According to r2SCAN+rVV10, Cs2Lu7CCl18 [R-3] has a saturation magnetization of 0.016 T and a Fermi-level spin polarization of 99 %.
According to HISS, ReNi2 [Cmcm] (remark: without LO-TO splitting) has a top zone-centre optical mode of 292 1/cm.
According to r²SCAN, CsMg2P3O10 [Pbcn] has a Cs 5p orbital occupancy per atom of 6.0, a normalized first moment of the occupied Cs 5p projected density of states about the VBM of -6.12 eV, a P 3p orbital occupancy per atom of 1.1, a normalized first moment of the occupied P 3p projected density of states about the VBM of -5.16 eV, an O 2p orbital occupancy per atom of 5.1 and a normalized first moment of the occupied O 2p projected density of states about the VBM of -2.71 eV.
At the r2SCAN with HSE06 band edges level, N on O's site in MgGa2O4 [P4122] (site 8d at 0.26 0.49 0.99) shows an E_ZPL (hole capture, initial charge -1) of 2.57 eV, a reorganisation energy λ for hole capture by a centre of charge -1 of 1.06 eV, a ⟨ħω⟩ (h⁺ capture, initial q = -1) of 59 meV, a lower-bound estimate of the Huang–Rhys parameter S for hole trapping in charge state -1 of 17.8, a classical barrier ΔE_b for non-radiative hole capture in the -1 charge state of 0.54 eV and a photoluminescence peak energy for radiative recombination of a valence-band hole with the defect in charge state -1 of 1.51 eV.
At the r²SCAN level, interstitial Cu (Cu_i) diffusion in YF3 [Pnma] (orthorhombic, +2 charge state, unpaired electrons: 1) shows a [0 1 0] migration barrier of 1.70 eV and an upper bound for the barrier height of long-range 3-D migration of 2.38 eV.
At the r²SCAN level, Sr2Ir4SnSb3 [P-4m2] (remark: metallic, and in good metals electrons carry most of the heat) shows a K/G of 2.97, a longitudinal wave speed c_L of 4.06 km/s, a shear wave velocity of 1.96 km/s, an average acoustic velocity of 2.20 km/s, a Debye temperature T_D of 234 K and a minimum lattice contribution to the thermal conductivity of 0.57 W/mK.
According to r²SCAN, Pd3Au2Al [Cmmm] has an electronic density of states near the Fermi level (within about 0.4 eV) of 0.276 states/eV per atom.
According to r2SCAN + SOC, NaMg2InSe4 [I-42m] has a spin-orbit split-off energy of 0.35 eV, a VB spin splitting of 0.00 meV, a valence-band spin-splitting coefficient α of 0.05 eV Å and a magnitude of the conduction-band spin splitting of 0.00 meV.
At the r²SCAN level, La2Be2O5 [C2/c] shows a stiffness matrix element C11 of 255 GPa, a stiffness matrix element C12 of 86.0 GPa, a stiffness matrix element C13 of 103 GPa, a stiffness matrix element C22 of 307 GPa, a stiffness matrix element C23 of 89.9 GPa and a stiffness matrix element C33 of 291 GPa.
At the r2SCAN+rVV10 level, I4mm Pb2ZrTiO6(110) [perovskite (100)] on F-43m ZnSe(100) shows a work per unit area to separate the interface into two free surfaces of 1.08 J/m² and a shortest interfacial contact distance of 1.89 Å.
According to r²SCAN, Pd2AgAs [P4/mmm] has a bare plasma frequency ω_pl of 5.63 eV, a root-mean-square Fermi velocity of 7.58 ×10⁵ m/s, an interconnect figure of merit ρλ of 12.3 ×10⁻¹⁶ Ω m², a smallest principal plasma frequency of 5.06 eV, a Drude plasma energy (maximum over directions) of 6.62 eV and a figure of merit ρλ along the optimal transport axis of 9.50 ×10⁻¹⁶ Ω m².
At the r²SCAN level, triclinic Sr2V2O7 shows a stiffness matrix element C24 of -3.6 GPa, a stiffness matrix element C25 of -3.8 GPa, a stiffness matrix element C26 of 0.9 GPa, a stiffness matrix element C34 of -11.5 GPa, a stiffness matrix element C35 of -9.0 GPa and a stiffness matrix element C36 of -3.9 GPa.
According to r²SCAN, ordered MnGa0.5Al0.5 [P4/mmm] has a Ga NQCC (absolute value) of 9.18 MHz, a position of the highest-frequency peak in the gallium NQR spectrum of 4.59 MHz, an Al-site V_zz of -1.51 ×10²¹ V/m², an asymmetry parameter η of the Al EFG tensor of 0.00, an Al NQCC (absolute value) of 5.37 MHz and a position of the highest-frequency peak in the aluminum NQR spectrum of 1.61 MHz.
According to r²SCAN, AgZnF4 [P2_1/c] has an Ag 4d orbital occupancy per atom of 9.3, a normalized first moment of the occupied Ag 4d projected density of states about the VBM of -2.29 eV, a Zn 3d orbital occupancy per atom of 9.9, a normalized first moment of the occupied Zn 3d projected density of states about the VBM of -3.56 eV, a F 2p orbital occupancy per atom of 5.7 and a normalized first moment of the occupied F 2p projected density of states about the VBM of -3.29 eV.
According to r2SCAN+rVV10, Rb2RhSe2 [Immm] has a conduction-band effective mass of 2.40 m_e.
At the r²SCAN level, MgRhZn2 [P4/mmm] shows a bare plasma frequency ω_pl of 6.43 eV, a root-mean-square Fermi velocity of 7.06 ×10⁵ m/s, an interconnect figure of merit ρλ of 8.91 ×10⁻¹⁶ Ω m², a smallest principal plasma frequency of 5.64 eV, a Drude plasma energy (maximum over directions) of 6.80 eV and a figure of merit ρλ along the optimal transport axis of 8.57 ×10⁻¹⁶ Ω m².
According to GGA-PBEsol, CoPd8 [I4/mmm] has a crystal density of 11.82 g/cm³, a mean NN distance of 2.679 Å, a unit-cell parameter a of 8.172 Å, a cell parameter along the c axis of 3.830 Å and an avg. NN distance at the Pd site (12 neighbors) of 2.723 Å.
At the r²SCAN level, Ni2Ge [P6_3/mmc] shows an interband part of Im ε(ω) at a photon energy of 0.5 eV of 28, an interband part of Im ε(ω) at a photon energy of 0.75 eV of 17, an interband part of Im ε(ω) at a photon energy of 1 eV of 21, an interband part of Im ε(ω) at a photon energy of 1.25 eV of 25, an interband part of Im ε(ω) at a photon energy of 1.5 eV of 19 and an interband part of Im ε(ω) at a photon energy of 2 eV of 14.
At the r²SCAN level, Ba4CaF10 [I4/m] (at 300 K) shows a 3rd-order/2nd-order force ratio in percent for thermal displacements with classical statistics of 23, a Γ_4ph as a percentage of Γ_total for heat-carrying phonons of 7 and a percentage of κ_lat carried by phonon coherences of 15.
At the r²SCAN level, ordered Ga0.5Al0.5Sb [P-4m2] shows a thermal expansion contribution to the band gap temperature coefficient at 300 K of -0.01 meV/K, a thermal-expansion term of the zero-point band-gap renormalisation of -8 meV and a thermal expansion contribution to the band gap renormalization at 300 K (including zero-point expansion) of -6 meV.
According to r²SCAN, SrGe2P2 [P42mc] (at 300 K) has a 50% quantile of the κ_L-weighted phonon frequency distribution of 37 1/cm and a 90% quantile of the κ_L-weighted phonon frequency distribution of 112 1/cm.
At the r2SCAN, intrinsic part, bands filled at 300 K level, skutterudite Sn3Ir2Te3 [R-3] shows an unconventional spin Hall conductivity (r²SCAN, spin polarisation along the spin flow) of 1 ħ/e S/cm and a σ_SH (r2SCAN) of -6 ħ/e S/cm.
At the r²SCAN level, Cr3Si-type V3Ge (+1.2% shear strain between [001] and [110]) shows an electronic density of states near the Fermi level (within about 0.2 eV) of 1.408 states/eV per atom, an energy difference ΔE with respect to the unstrained lattice of 0.217 meV/atom and a shear stress σ_s of 0.528 GPa.
According to r2SCAN+rVV10, Ca5Sb4 [Cmce] has an average volume of calcium atoms by Bader partitioning of 15.5 Å³ and an average volume of antimony atoms by Bader partitioning of 48.7 Å³.